Calculated properties

[DFT (r2SCAN)] orthorhombic S6ScTm3 (F222, no. 22): cell volume (Z = 8) = 1911 Å³, volume per atom = 23.89 Å³
[r2SCAN+SOC] tetragonal PdTiZr (P4/nmm, no. 129): volume of the unit cell (6 atoms) = 107.9 Å³
[OFR2] wurtzite GaN (P63mc): volume of the unit cell = 45.84 Å³, number of formula units Z = 2, volume per atom = 11.46 Å³
[DFT (r2SCAN)] SrPd2Ag3 (Amm2): unit cell volume = 242.9 Å³, number of formula units Z = 2
[DFT (PBE)] Ba2BiNbO6 (Fm-3m): unit cell volume (40 atoms) = 650.9 Å³
[DFT (r2SCAN)] monoclinic Si3Sn5 (Cm, no. 8): cell volume V = 465.3 Å³, number of formula units Z = 2
[PET-OMAD-S+D3(BJ) (machine-learned potential)] monoclinic IInTe (P2_1/c, no. 14) (remark: doubtful: it relaxed to a cell whose proportions differ from the given one's by over 8%): unit cell volume = 411.6 Å³, number of atoms in the cell = 12
[DFT (r2SCAN)] SrRu2GeAs (I4mm): cell volume = 192.1 Å³, number of atoms in the cell = 10
[rev-vdW-DF2] monoclinic Br3Ga (P2_1/c, no. 14): unit cell volume (16 atoms) = 514.4 Å³, volume per atom = 32.15 Å³
[hybrid DFT (HSE06)] Pb3TiO5 (P21/m): cell volume V (Z = 2) = 305.3 Å³
[MACE-MPA-0 (machine-learned potential)] TiCo2Rh (P4/mmm): volume of the conventional unit cell = 50.67 Å³, number of formula units Z = 1
[DFT (r2SCAN)] hexagonal Ga2Mg6Ni (P-62m, no. 189): unit cell volume = 167.3 Å³, number of atoms in the cell = 9
[DFT (PBEsol)] orthorhombic AgCuNi7Sn3 (Imm2, no. 44): unit cell volume (24 atoms) = 316.4 Å³, volume per atom = 13.19 Å³
[PET-OMat-S (machine-learned potential)] tetragonal AuCaCoSi2 (I-4m2, no. 119): unit cell volume (10 atoms) = 170.5 Å³
[PET-OMat-S (machine-learned potential)] rhombohedral Lu2O6ScY (R3, no. 146): unit cell volume (hexagonal axes) = 427.2 Å³, number of atoms in the cell = 30, volume per atom = 14.24 Å³
[DFT (r2SCAN)] triclinic CuF4Mn (P-1, no. 2): volume of the conventional unit cell (Z = 2) = 145.0 Å³
[PET-OMat-S (machine-learned potential)] tetragonal CaCdGe (P4/nmm, no. 129): unit cell volume = 146.4 Å³, number of formula units Z = 2, volume per atom = 24.41 Å³
[r2SCAN+D3(BJ)-ATM] rhombohedral AsGaO3 (R3m, no. 160): volume of the conventional unit cell (hexagonal axes, 15 atoms) = 185.1 Å³
[DFT-LDA] trigonal Ge2Pb3Si (P3m1, no. 156): volume of the unit cell (6 atoms) = 172.7 Å³
[DFT (r2SCAN)] cubic Ge20Hg3Si3 (Pm-3n, no. 223): unit-cell volume = 1178 Å³, number of formula units Z = 2
[SevenNet-l3i5+D3(BJ) (machine-learned potential)] monoclinic ordered Ge0.75Sn0.25O2 (C2/m, no. 12): volume of the conventional unit cell = 246.0 Å³, number of atoms in the cell = 24
[DFT (PBEsol)] monoclinic LaO6V2 (C2/m, no. 12): volume of the conventional unit cell = 270.2 Å³, number of atoms in the cell = 18
[DFT (PBEsol)] rhombohedral Ge3N8Si3 (R3, no. 146): cell volume (hexagonal axes) = 438.5 Å³, number of formula units Z = 3
[DFT (r2SCAN)] hexagonal BaGaZn (P6_3/mmc, no. 194): volume of the unit cell = 172.1 Å³, number of formula units Z = 2, volume per atom = 28.69 Å³
[PET-OMAD-S+D3(BJ) (machine-learned potential)] orthorhombic AgNa2Sb (Cmcm, no. 63): volume of the unit cell (16 atoms) = 377.4 Å³, volume per atom = 23.59 Å³
[DFT (r2SCAN)] rhombohedral Ga2N2Zn (R-3m, no. 166): unit cell volume (hexagonal axes, Z = 3) = 175.5 Å³
[DFT (r2SCAN)] monoclinic Cu2Rh (C2/m, no. 12): unit cell volume (Z = 4) = 148.4 Å³
[DFT (r2SCAN)] monoclinic OScSr (P2/m, no. 10): cell volume V = 1284 Å³, number of atoms in the cell = 48
[DFT (r2SCAN)] orthorhombic K2O4Te (Cmce, no. 64): volume of the conventional unit cell (Z = 4) = 415.2 Å³
[DFT (PBE)] monoclinic HfMg4O8Si (C2/m, no. 12): conventional cell volume = 306.7 Å³, number of atoms in the cell = 28, volume per atom = 10.96 Å³
[MACE-MPA-0 (machine-learned potential)] orthorhombic CoSi (Immm, no. 71): cell volume V = 90.61 Å³, number of formula units Z = 4
[r2SCAN+rVV10] Ta6FeBi2 (P-62m): conventional cell volume = 167.9 Å³, number of atoms in the cell = 9, volume per atom = 18.65 Å³